Calculated properties

| Compound | Symmetry | Functional | Interband ε2 (0.5 eV) | Interband ε2 (0.75 eV) | Interband ε2 (1 eV) | Interband ε2 (1.25 eV) | Interband ε2 (1.5 eV) | Interband ε2 (2 eV) |
|---|---|---|---|---|---|---|---|---|
| Ba3In11 | Immm | r2SCAN | 90 | 52 | 39 | 32 | 28 | 23 |